When ZnAl4As4Se (R3m) (at 300 K) is calculated with r²SCAN, the grain-interior phonon thermal conductivity parallel to a at 100 nm grain size is 14 W/m·K, the b-axis κ_ph within one 100 nm crystallite is 14 W/m·K and the lattice thermal conductivity κ_L of an individual 100 nm crystallite along the c axis is 4.2 W/m·K.
We ran DD-RSH-CAM on rutile tin dioxide (P42/mnm) (-2% uniaxial strain along [001]) and found that its theoretical band-gap energy is 4.18 eV. Experiment gives SnO2 (P42/mnm) a band gap of 3.6 eV (n-type).
When monoclinic MoReS4 (Pm) is calculated with rVV10 (remark: without LO-TO splitting), the top zone-centre optical mode is 422 1/cm.
When monoclinic BaGa4O7 (C2/c) is calculated with r²SCAN, the formation energy relative to the convex hull is 23 meV per atom, the cohesive energy E_c is 5.07 eV/atom and the mass per unit volume is 4.87 g/cm³.
When trigonal K2Mg2Si2O7 (P-31m) is calculated with r²SCAN, the atomic volume is 11.3 A^3/atom.
We ran r2SCAN+rVV10 on monoclinic InSbBr6 (C2) and found that its theoretical band-gap energy is 2.40 eV.
When rhombohedral KSbTe2 (R-3m) is calculated with HLE17, the electron effective mass is 0.20 m_0.
We ran GGA-PBEsol on Lu2ZrInO (P4/mmm) (on the lattice of Y2ZrInO) and found that its bulk resistivity × MFP, c direction is 14.86 10⁻¹⁶ Ω m².
We ran r2SCAN with HSE06 band edges on a ruthenium vacancy defect (Vac_Ru) in cubic NaYRuH6 (F-43m) (in the growth that favours it most) and found that its formation energy E_f of the defect with charge +2 for a Fermi level at the top of the valence band is 0.11 eV, its formation energy E_f of the defect with charge +1 for a Fermi level at the top of the valence band is 2.99 eV, its formation energy E_f of the defect with charge 0 for a Fermi level at the top of the valence band is 4.48 eV and its formation energy E_f of the defect with charge -2 for a Fermi level at the top of the valence band is 10.11 eV.
When In3AlN4 (Cm) is calculated with r²SCAN, the pressure dependence ∂ν_i/∂P of the highest-frequency vibration is 6.0 cm-1/GPa, the Grüneisen parameter γ_i of the highest-wavenumber mode is 1.43, the smallest Gruneisen parameter of phonon modes at 50 cm-1 and above is -1.0 and the bulk modulus of elasticity is 154 GPa.
We ran r2SCAN+rVV10 on silicon magnesium oxynitride glass (Si0.87Mg0.13O0.267N1.069) (remark: a learned potential made the glass) and found that its harmonic heat capacity at 100 K is 0.185 J g⁻¹ K⁻¹, its harmonic heat capacity at 150 K is 0.341 J g⁻¹ K⁻¹, its harmonic heat capacity at 200 K is 0.483 J g⁻¹ K⁻¹, its harmonic heat capacity at 250 K is 0.607 J g⁻¹ K⁻¹, its harmonic heat capacity at 300 K is 0.711 J g⁻¹ K⁻¹ and its harmonic heat capacity at 400 K is 0.867 J g⁻¹ K⁻¹.
When a bismuth-on-oxygen antisite defect (Bi_O) in anti-Ruddlesden–Popper Ca4Bi2O is calculated with DD-RSH-CAM, the (-/0) charge transition level above the VBM is 1.12 eV and the (-/0) charge transition level below the CBM is 0.43 eV.
When Ca5YIn6 (Immm) is calculated with r²SCAN, the maximum ρλ over the transport axes is 17.3 ×10⁻¹⁶ Ω m².
We ran r²SCAN on La4MgFe (F-43m) and found that its interstitial electron count per f.u. is 0.08.
We ran HSE06 + spin-orbit coupling on monoclinic ordered SiTe1.5S0.5 (Cm) and found that its undoped thermopower at 900 K with ∇T along the direction of best electrical conduction is -528 uV/K, its Seebeck coefficient α without doping (second most conductive axis, T = 900 K) is -537 uV/K and its thermoelectric power of the undoped crystal along its least conducting principal axis at 900 K is -207 uV/K.
We ran r²SCAN on tetragonal TiGaAl2 (I4/mmm) and found that its distance between nearest aluminum atoms is 2.68 angstrom and its NN Ti–Ga separation is 2.68 angstrom.